First-principles data

Calculations on Hg3SeTe2 (No. 119) (uniaxial [100] strain of -1.5%) with Stillinger-Weber (force field) yield a minimum optical phonon frequency ω_min at the Γ point (imaginary modes negative) of 44.94 cm-1.
Calculations on Ag4CuAl5 (P-6m2) with EAM (force field) (remark: doubtful: it relaxed to a cell whose proportions differ from the given one's by over 8%) yield a minimum optical phonon frequency ω_min at the Γ point (imaginary modes negative) of 24.09 cm-1.
Calculations on Cd2SeTe (P3m1) with Stillinger-Weber (force field) yield a minimum optical phonon frequency ω_min at the Γ point (imaginary modes negative) of 40.76 cm-1.
Calculations on ScCu4Ga (No. 216) with HSE12s yield a minimum optical phonon frequency ω_min at the Γ point (imaginary modes negative) of 82.29 cm-1.